{"compound": "Al2Zn2Mg7", "space_group": "C2/m, no. 12", "method": "r²SCAN", "energy above hull [meV/atom]": 53, "cohesive energy [eV/atom]": 2.01, "states at Fermi level [per eV per atom]": 0.34, "unenhanced Sommerfeld coefficient [mJ/(mol K²)]": 8.8, "density [g/cm³]": 2.73}
{"compound": "Sr18La2MgRu9O40", "space_group": "C2/m", "method": "r²SCAN", "energy above hull [meV/atom]": 16, "cohesive energy [eV/atom]": 5.49, "states at Fermi level [per eV per atom]": 0.20, "unenhanced Sommerfeld coefficient [mJ/(mol K²)]": 32.2, "density [g/cm³]": 5.94}
{"compound": "AgMg2Ac", "space_group": "Cmcm, no. 63", "method": "r²SCAN", "energy above hull [meV/atom]": 0.0, "cohesive energy [eV/atom]": 2.68, "states at Fermi level [per eV per atom]": 0.56, "unenhanced Sommerfeld coefficient [mJ/(mol K²)]": 5.28, "density [g/cm³]": 5.89, "formation energy with spin-orbit coupling [eV/atom]": -0.230}
{"compound": "In3RhCa3Ge2", "space_group": "P-62m, no. 189", "method": "r²SCAN", "energy above hull [meV/atom]": 43, "cohesive energy [eV/atom]": 3.62, "states at Fermi level [per eV per atom]": 0.63, "unenhanced Sommerfeld coefficient [mJ/(mol K²)]": 13.23, "density [g/cm³]": 5.78}